According to SevenNet-0 (machine-learned potential), Ni3HgAlGa [Pmmm] (1 + 1 superlattice) has an average volume per atom of 13.3 A^3/atom.
According to HSE06, CaB4O7 [Pmn21] has an average volume per atom of 8.1 A^3/atom.
At the optB88-vdW level, PdGaO2 [R-3m] shows an average volume per atom of 11.8 A^3/atom.
According to r2SCAN+rVV10, Hg₃GaAsSCl₄ [P6₃mc, No. 186] has an average volume per atom of 26.9 A^3/atom.
At the PBEsol+D3(BJ) level, NaRbBi₂Te₄ [C2, No. 5] shows an average volume per atom of 33.2 A^3/atom.
At the PET-MAD-S 1.6 (machine-learned potential) level, ordered Ga₀.₇₅Al₀.₂₅P [R3m, No. 160] (ε_[0001] = -2.4%, uniaxial) shows an average volume per atom of 20.0 A^3/atom.
According to LDA, Mg₈SeSTe₆ [Pm, No. 6] has an average volume per atom of 30.0 A^3/atom.
According to PET-OMat-S (machine-learned potential), Sc₃NiCu₂ [Cmmm, No. 65] ((001)-plane biaxial strain: +3%) has an average volume per atom of 17.2 A^3/atom.
At the HSE06 level, Cu₃Ag₃Sn₂In₂ [Pm, No. 6] shows an average volume per atom of 19.1 A^3/atom.
At the vdW-DF3-opt1 level, Pd₂S₃ [R3̄m, No. 166] shows an average volume per atom of 16.3 A^3/atom.
According to LDA, LaInGa [P6₃/mmc, No. 194] has an average volume per atom of 24.1 A^3/atom.
According to r2SCAN, Ti₄Rh₃Pt₂ [C2/m, No. 12] has an average volume per atom of 15.1 A^3/atom.
At the r2SCAN+rVV10 level, a random alloy of HfSe1.926O0.074 [P-3m1] (remark: The cell didn't keep the structure that is given, since its atoms moved up to 0.9 Å from their sites, so its values are those of a distorted form) shows an average volume per atom of 25.0 A^3/atom.
At the mBEEF level, Ba2GaSi3 [Pmm2] shows an average volume per atom of 25.7 A^3/atom.
At the GAM level, InGa4PAs4 [R3m] (at 6 GPa) shows an average volume per atom of 22.9 A^3/atom.
At the optB86b-vdW level, Y₂FeZnC [P4/mmm, No. 123] shows an average volume per atom of 17.7 A^3/atom.
At the MS-B86bl level, RhAsS [P2₁3, No. 198] shows an average volume per atom of 16.3 A^3/atom.
According to r2SCAN, InTeS [Cmcm] (at 4.5 GPa) has an average volume per atom of 24.7 A^3/atom.
At the r2SCAN level, Ti₅Re₄Rh [P4/mmm, No. 123] shows an average volume per atom of 14.9 A^3/atom.
According to HSE06, In₂TiO₅ [Pnma, No. 62] has an average volume per atom of 11.8 A^3/atom.
According to PBEsol, Ca3Cu3Ga6Sn2Si [C2] (at 3 GPa) has an average volume per atom of 18.4 A^3/atom.
According to vdW-DF3-opt2, ordered ZrI₂.₅Cl₀.₅ [Amm2, No. 38] has an average volume per atom of 36.5 A^3/atom.
At the r2SCAN+U level, TlCdVF₆ [Imma, No. 74] shows an average volume per atom of 15.4 A^3/atom.
According to r2SCAN, Cu2GeSeTe2 [Cmc21] has an average volume per atom of 25.0 A^3/atom.